DFT results

When CoO (CoO(I), NaCl structure, Fm-3m) is measured, the density is 6.4 g/cm³. At the r2SCAN+U+rVV10 level, cobalt(II) oxide in No. 194 shows a D_calc of 6.48 g/cm3.
At the r2SCAN+U level, Rb2FeO3 in No. 69 shows a D_calc of 3.70 g/cm3 and a formation energy with respect to competing phases of 91 meV atom⁻¹.
According to r2SCAN, Rh3Sn4 in No. 88 has an E_f of -0.41 eV per atom.
At the r2SCAN level, TiMoBe4 in No. 216 shows a D_calc of 4.68 g/cm3, a formation energy with respect to competing phases of 40 meV atom⁻¹ and a total DOS at the Fermi energy of 0.48 per eV per atom.
According to RPBE, Ti2MoAl5 in P4/mmm has a V/N of 16.0 Å³ per atom.
At the PBE+D3(BJ) level, a sheet of ordered InSe0.5S0.5 in No. 164 (number of layers: 3) shows an energy of cleavage of 0.31 J m⁻².
According to PET-OMat-S (machine-learned potential), Ag3Rh in No. 187 (at the lattice parameters of Ru3Rh) has a lowest optical phonon frequency at Γ (imaginary shown as negative) of 86.67 cm⁻¹.
At the r2SCAN+rVV10 level, Cs2MnFeCl6 in C2/m shows a magnetic energy difference ΔE = E_other − E_FM (lowest-energy other order) of -43 meV per magnetic atom.
At the r2SCAN level, CrVWO6 in No. 102 shows a V/N of 10.4 Å³ per atom.
According to r2SCAN+rVV10, Y2BrCl5 in Pm has an E_f of -2.59 eV per atom.
At the PBEsol level, CsS2 in No. 139 shows an E_f of -0.58 eV per atom.
According to rev-vdW-DF2, Nb substituting for W in TaWS4 in P-6m2 (1 in 4) has an electronic density of states near the Fermi level (within about 0.4 eV) of 0.444 states/eV per atom.